UNb₃ (P2₁/m) was studied in r2SCAN meta-GGA, where its unit cell volume (Z = 12) equals 893.8 Å³.
Within r2SCAN meta-GGA, TaFeNi (Imma) is found to have a unit cell volume of 156.2 Å³, a number of atoms in the cell of 12 and a volume per atom of 13.02 Å³.
diamond cubic Si (Fd-3m) was studied in DFT (PBE), where its unit cell volume (8 atoms) equals 163.6 Å³.
Within DFT (PBEsol), CaLaNi₂O₆ (Fm3̄m) is found to have a unit cell volume of 419.3 Å³ and a number of atoms in the cell of 40.
Within r2SCAN+rVV10, PdTe₅ (P2/m) is found to have a unit cell volume of 171.9 Å³ and a number of formula units Z of 1.
beta-strontium dibromide was studied in DFT (PBE), where its unit cell volume equals 413.2 Å³, its number of formula units Z equals 4 and its volume per atom equals 34.44 Å³.
tetragonal lanthanum orthovanadate was studied in MACE-MPA-0 (machine-learned potential), where its unit cell volume equals 374.6 Å³, its number of atoms in the cell equals 24 and its volume per atom equals 15.61 Å³.
Cd2STe (P-4m2) was studied in PET-MAD-S 1.6 (machine-learned potential), where its unit cell volume (4 atoms) equals 120.1 Å³.
Mg2InGa3O8 (R-3m) was studied in SevenNet-l3i5 (machine-learned potential), where its unit cell volume (hexagonal axes) equals 479.0 Å³ and its number of formula units Z equals 3.
Mg4S3Te (Pm) was studied in MACE-MPA-0 (machine-learned potential), where its unit cell volume (16 atoms) equals 413.2 Å³.
Within DFT (PBEsol), Ti₅NbIr₆ (Immm) is found to have a unit cell volume of 353.3 Å³ and a number of atoms in the cell of 24.
Within DFT (PBEsol), ZnSnAl₄O₈ (C2/m) is found to have a unit cell volume (28 atoms) of 296.5 Å³.
MgIrAgAl (F4̄3m) was studied in rev-vdW-DF2, where its unit cell volume equals 244.6 Å³ and its number of formula units Z equals 4.
Na₂ZnSn₂S₆ (Fdd2) was studied in DFT (PBEsol), where its unit cell volume equals 2206 Å³ and its number of atoms in the cell equals 88.
Within r2SCAN+U, Ca₂CoFeO₆ (P2₁/c) is found to have a unit cell volume of 212.2 Å³ and a number of formula units Z of 2.
cadmium metaarsenate (CdAs₂O₆) (P3̄1m) was studied in r2SCAN meta-GGA, where its unit cell volume (9 atoms) equals 99.72 Å³.